DFT results

## Y2Ta3Ge4 (space group P21/c)
r2SCAN results
unit cell volume (Z = 2): 335.0 Å³
volume per atom: 18.61 Å³

## BaCuGa2 (space group R-3m)
PET-OMat-S (machine-learned potential) results
unit cell volume (hexagonal axes, Z = 3): 291.4 Å³

## Zn2InGaO5 (space group P63/mmc)
HSE06 results
unit cell volume (18 atoms): 211.5 Å³

## Ca2USb2O10 (space group C2/m)
PBEsol+U results
unit cell volume (Z = 2): 422.6 Å³

## HfZr2TiN (space group P4/mmm)
r2SCAN results
unit cell volume: 87.55 Å³
number of atoms in the cell: 5
volume per atom: 17.51 Å³

## Mo2PtNi (space group Pmmm)
LDA results
unit cell volume: 54.66 Å³
number of formula units Z: 1

## LiEuGe2 (space group Pnma)
PBE+U results
unit cell volume (16 atoms): 361.6 Å³

## Pb3Mg4TiO12 (space group P1)
r2SCAN+rVV10 results
unit cell volume: 229.6 Å³
number of formula units Z: 1